DFT results

| formula | symmetry | method | result |
|---|---|---|---|
| Pt7MgCa2P3 | I-4m2, #119 | r²SCAN | average Bader charge of Ca 1.45 e; average Bader charge of Mg 1.66 e; average Bader charge of Pt -0.61 e; average Bader charge of P -0.09 e |
| Bi4RhNi2 | C2/m, #12 | r²SCAN | average Bader charge of Ni -0.24 e; average Bader charge of Rh -0.50 e; average Bader charge of Bi 0.24 e |
| In2Rh3Mg3 | Pmmm, #47 | r²SCAN | average Bader charge of Mg 1.55 e; average Bader charge of Rh -1.48 e; average Bader charge of In -0.11 e |
| AlAg2Ca2 | Immm, #71 | r²SCAN | average Bader charge of Ca 1.36 e; average Bader charge of Ag -1.32 e; average Bader charge of Al -0.08 e |
| Zn2Zr13 | P-1, #2 | r²SCAN | average Bader charge of Zr 0.20 e; average Bader charge of Zn -1.32 e |
| BaMg4Al | Pmma | r²SCAN | average Bader charge of Ba 1.04 e; average Bader charge of Mg 0.65 e; average Bader charge of Al -3.64 e |
| orthorhombic chromium monoboride | - | r²SCAN | average Bader charge of Cr 0.84 e; average Bader charge of B -0.84 e |
| La2RhAu3 | Pmm2 | r²SCAN | average Bader charge of La 1.63 e; average Bader charge of Rh -0.74 e; average Bader charge of Au -0.84 e |